Computed values

Calculations on Ti3BiTe (P4/nmm) (gap: HSE06, wavelength: 365, period: 100, width: 30, height: 150) with Meep, on r²SCAN yield an extinction ratio of the wire-grid polariser at a wavelength of 365 nm of 31.4 dB and an optical transmission through the wire-grid polarizer (WGP) at 365 nm of 65 %.
With DFT (r2SCAN), we obtain for AlGaFe (#107) (remark: doubtful: the gap is so narrow that the bands may be inverted) an effective mass of electrons of 1.72 m0.
With hybrid DFT (HSE06), we obtain for FeF2 (Pbcn) a calculated band-gap energy of 3.52 eV.
Calculations on Al4CdAs4Se (#160) (at 300 kelvin) with DFT (r2SCAN) yield an intragranular κ_lat along the a axis (grain size 100 nm) of 12 W/(m K), a lattice thermal conductivity κL of an individual 100 nm crystallite along the b axis of 12 W/(m K) and a lattice contribution to the thermal conductivity along c within one grain of size 100 nm of 1.9 W/(m K).
Calculations on Sc2YTl3Se6 (#12) with r²SCAN+rVV10 yield an effective hole mass along the ab-plane normal of 0.14 m0, a hole effective mass along [100] of 0.49 m0 and a hole effective mass along b of 0.49 m0.
Calculations on valence-band holes in VAg3Se3S (#160) with HSE06 + SOC yield a thermopower at 900 K for a doping level of 1e+18 cm⁻³ of 705 uV/K, a thermopower at 900 K for a doping level of 1e+19 cm⁻³ of 508 uV/K, a thermopower at 900 K for a doping level of 1e+20 cm⁻³ of 317 uV/K and a thermopower at 900 K for a doping level of 1e+21 cm⁻³ of 141 uV/K.
Calculations on Sn3PtRh4La2 (#115) with DFT (r2SCAN) yield a partial DOS of La 5d states at EF per eV and La atom of 0.61, a partial DOS of La 4f states at EF per eV and La atom of 0.085, a partial DOS of Rh 4d states at EF per eV and Rh atom of 0.53, a partial DOS of Pt 5d states at EF per eV and Pt atom of 0.63, a partial DOS of Sn 5s states at EF per eV and Sn atom of 0.063 and a partial DOS of Sn 5p states at EF per eV and Sn atom of 0.37.
Calculations on hexagonal Mg3BN3 ((0001)-plane biaxial strain: +0.75%) with MS1 yield a ΔE vs. the undeformed cell of 0.756 meV per atom and an average in-plane stress (tensile positive) of 1.633 GPa.
Calculations on Pt9PdTi2 (#123) with DFT (r2SCAN) yield an average Bader charge of Ti of 1.70 e, an average Bader charge of Pd of 0.10 e and an average Bader charge of Pt of -0.39 e.
Calculations on BeI2 (#72) (temperature: 300) with Boltzmann equation in r²SCAN+rVV10 yield an average lattice thermal conductivity at 300 K (r2SCAN+rVV10) of 1.48 W/(m K), a lowest principal lattice thermal conductivity at 300 K from the phonon Boltzmann equation with r2SCAN force constants of 0.51 W/(m K), a r2SCAN Boltzmann-transport lattice thermal conductivity anisotropy (highest/lowest direction) at 300 K of 6.62, a mean relative phonon linewidth at 300 K (BTE, r2SCAN) of 2.69 % and a coherence fraction κC/(κP + κC) at 300 K from r2SCAN BTE calculations of 5.90 %.
With DFT (r2SCAN), we obtain for ScHfN2 (P63/mmc) an absorptance averaged over the solar spectrum in the opaque limit of 51 %, a fraction of daylight transmitted by a 10-nm-thick film of 61 %, a width of the hyperbolic region of 0.00 eV and a mean imaginary part of the interband dielectric function from 800 to 2500 nm of 7.6.
Calculations on TiZrPSe2 (#10) with DFT (LDA) yield a near-Fermi-level density of states (DOS, window half-width ≈ 0.4 eV) of 0.406 states/eV per atom.
With DFT (r2SCAN), we obtain for Li4DyTm3S8 (R-3m) a hull distance of 1 meV per atom and a D_calc of 4.98 g/cm³.
Calculations on RhCd2KF8 (#10) with DFT (r2SCAN) yield a dNN(Rh–F) of 1.98 Å, a dNN(Cd–F) of 2.20 Å and a dNN(K–F) of 2.46 Å.
With DFT (r2SCAN), we obtain for GaAl2NP2 (P3m1) a lowest optical phonon frequency at Γ (imaginary shown as negative) of 87.03 cm⁻¹.
With DFT (r2SCAN), we obtain for WSe3 (#221) ((001)-plane biaxial strain: +1.6%) a D_calc of 5.737 g/cm³, a mean nearest-neighbour distance of 2.468 Å and a distance from W to its farthest first-shell neighbor of 2.499 Å.